First-principles data

BaSrPdMg (R3m); r2SCAN+SOC; unit cell volume (hexagonal axes): 462.3 Å³; number of atoms in the cell: 12
Nb$_5$TaO$_{15}$ (P1, no. 1); DFT (r2SCAN); unit cell volume (21 atoms): 269.8 Å³
Ba2SiGeO6 (P21); MACE-MPA-0 (machine-learned potential); unit cell volume: 346.2 Å³; number of atoms in the cell: 20
Al$_2$Sc$_3$N$_5$ (R$\bar{3}$m, no. 166); DFT (r2SCAN); unit cell volume (hexagonal axes): 303.8 Å³; number of formula units Z: 3
Ga$_2$Au$_3$Ba (P6/mmm, no. 191); DFT (r2SCAN); unit cell volume: 130.8 Å³; number of formula units Z: 1
Ti2Fe2Ir2ZnSi (P4mm); DFT (r2SCAN); unit cell volume (Z = 2): 203.5 Å³; volume per atom: 12.72 Å³
Cu2TeSe (P3m1); MACE-MPA-0 (machine-learned potential); unit cell volume (12 atoms): 267.9 Å³
Fe$_2$CaSrO$_4$ (I4/mmm, no. 139); SevenNet-0 (machine-learned potential); unit cell volume: 219.4 Å³; number of formula units Z: 2
IrW$_5$Ta$_6$ (Immm, no. 71); r2SCAN+rVV10; unit cell volume (24 atoms): 396.2 Å³
Li$_2$Si$_2$O$_5$ (Ccc2, no. 37); DFT (PBE); unit cell volume (36 atoms): 425.9 Å³; volume per atom: 11.83 Å³
SnCrRb$_2$Cl$_6$ (P$\bar{1}$, no. 2); r2SCAN+rVV10; unit cell volume (20 atoms): 549.0 Å³
RuLaCaBaO$_6$ (P2$_1$, no. 4); DFT (r2SCAN); unit cell volume (20 atoms): 307.4 Å³
Bi$_2$OF$_4$ (R$\bar{3}$m, no. 166); r2SCAN+rVV10; unit cell volume (hexagonal axes, Z = 3): 339.1 Å³; volume per atom: 16.15 Å³
CaCuO2 (Cmcm); DFT (r2SCAN); unit cell volume (16 atoms): 199.4 Å³; volume per atom: 12.46 Å³
ordered Mg$_{0.6}$Zn$_{0.4}$O (I4/mmm, no. 139); PET-OMat-S (machine-learned potential); unit cell volume: 197.6 Å³; number of atoms in the cell: 20
Ag$_3$PSe$_4$ (Pmn2$_1$, no. 31); hybrid DFT (HSE06); unit cell volume: 404.8 Å³; number of atoms in the cell: 16
Pb$_3$K$_4$O$_8$ (R$\bar{3}$m, no. 166); DFT (r2SCAN); unit cell volume (hexagonal axes, Z = 3): 800.5 Å³
NiCs$_2$Te$_2$ (Pnnm, no. 58); r2SCAN+rVV10; unit cell volume (10 atoms): 372.9 Å³; volume per atom: 37.29 Å³
Zr$_2$VSe$_6$ (P$\bar{3}$m1, no. 164); rev-vdW-DF2; unit cell volume: 209.2 Å³; number of formula units Z: 1; volume per atom: 23.25 Å³
Mg$_4$CsP$_3$ (P4/mmm, no. 123); r2SCAN+rVV10; unit cell volume (Z = 1): 198.6 Å³
SnGe$_3$Si$_6$ (Imm2, no. 44); BEEF-vdW; unit cell volume: 455.2 Å³; number of formula units Z: 2
MnTe$_2$ (P6$_3$mc, no. 186); r2SCAN+rVV10; unit cell volume (Z = 2): 160.5 Å³
Zn4Sn4AsP5Sb2 (P1); DFT (r2SCAN); unit cell volume: 398.8 Å³; number of formula units Z: 1
ordered Sn$_{0.5}$Ge$_{0.5}$S$_{0.5}$Se$_{0.5}$ (Pm, no. 6); r2SCAN+rVV10; unit cell volume: 194.5 Å³; number of atoms in the cell: 8
SnLaPb$_2$NaSe$_5$ (Cm, no. 8); SCAN; unit cell volume: 571.8 Å³; number of formula units Z: 2
La2ScAlO6 (R-3); SCAN; unit cell volume (hexagonal axes): 360.6 Å³; number of atoms in the cell: 30
Sc$_4$LiO$_5$ (I4/m, no. 87); DFT (r2SCAN); unit cell volume (Z = 2): 209.8 Å³; volume per atom: 10.49 Å³
BeMg$_3$C$_2$ (Pn$\bar{3}$m, no. 224); DFT (r2SCAN); unit cell volume (12 atoms): 141.3 Å³; volume per atom: 11.77 Å³
γ-Ge$_3$N$_4$ (Fd$\bar{3}$m, no. 227); CHGNet 0.3.0 (machine-learned potential); unit cell volume (Z = 8): 575.4 Å³; volume per atom: 10.28 Å³
CoMgO$_2$ (I$\bar{4}$2d, no. 122); r2SCAN+U; unit cell volume: 190.4 Å³; number of atoms in the cell: 16
RhGa$_4$N$_5$ (P$\bar{4}$m2, no. 115); DFT (r2SCAN); unit cell volume (Z = 2): 231.0 Å³
Cu$_2$Pt$_9$Cr (P4/mmm, no. 123); DFT (PBEsol); unit cell volume (Z = 1): 170.6 Å³